First-principles data

When HCl (P4/nmm) is calculated with r²SCAN+D4, the net magnetisation per formula unit is 0.00 μ_B.

We ran GGA-PBE on Na4O(O2) (C2/m) and found that its total spin moment is 0.00 μB/formula unit.

When Fe2CoNi (Pmma) is calculated with GGA-PBEsol (remark: another spin order may be lower), the total spin moment per formula unit is 7.02 μB.

When Cu2ZnSnSe3S (P1) is calculated with HSEsol, the net magnetic moment is 0.00 μB/formula unit.

We ran HSE on Gd3GaC (Pm-3m) (remark: another spin order may be lower) and found that its total spin moment is 21.17 μB per formula unit.

When MnGaGe (P4/nmm) is calculated with GGA-PBEsol (remark: other calculations of this phase find no net moment), the total spin moment is 1.69 μB per formula unit.

When Mg7In5 (C2/m) is calculated with r²SCAN, the magnetic moment is 0.00 μB/formula unit.

When CoB (Pnma) is calculated with r²SCANh, the net magnetic moment is 0.00 μB per formula unit.

When Mg2MnB6 (C2/m) is calculated with GGA-PBEsol (remark: another spin order may be lower), the magnetic moment is 2.37 μB per formula unit.

We ran r²SCAN on NiGaF5 (Immm) (remark: other calculations of this phase find no net moment) and found that its total spin moment is 2.00 μB/formula unit.

We ran PBEsol+SOC on RbMnAs (P4/nmm) and found that its total spin moment is 0.00 μB/formula unit.

We ran r²SCAN on V2CrIrN (P4/mmm) and found that its net magnetic moment is 0.19 μB/formula unit.

We ran TM on ReFeCoGe (F-43m) (remark: another spin order may be lower) and found that its magnetic moment per formula unit is 3.71 μB.

We ran r²SCAN on PaUTe8 (P4/mcc) (remark: the magnetic order is undecided) and found that its net moment is 0.00 μB/formula unit.

We ran r²SCAN on YbFeSiO5 (P-1) (remark: the magnetic order is undecided) and found that its net magnetisation is 0.61 μB per formula unit.

We ran r²SCAN on K2PbO2F2 (I4/mmm) and found that its net moment is 0.00 μB/formula unit.